r2SCAN+rVV10 run on KAgUS3 [No. 11] finished: formation energy = -1.36 eV/atom
r2SCAN+rVV10 run on Ni2BiS [No. 42] finished: formation energy = -0.24 eV/atom
DFT (PBEsol) run on ordered Hg0.6Zn0.4Te [No. 8] finished: formation energy = -0.24 eV/atom
r2SCAN meta-GGA run on Ca3SbP [No. 221] finished: formation energy = -1.17 eV/atom
r2SCAN+rVV10 run on Bi2InSe4 [No. 166] finished: formation energy = -0.44 eV/atom
r2SCAN meta-GGA run on CaIrSi [No. 62] finished: formation energy = -0.85 eV/atom
r2SCAN meta-GGA run on La6SbPO6 [No. 8] finished: formation energy = -3.14 eV/atom
PET-OMAD-S (machine-learned potential) run on YScTe4 [No. 15] finished: formation energy = -1.12 eV/atom